Simulation summary

r²SCAN predicts that Ta2Mo3 (space group I4/mmm) has a bulk modulus of 248 GPa.

PET-OMat-S (machine-learned potential) predicts that Mo2CoNi2Si4 (space group Imm2) has a bulk modulus of 170 GPa.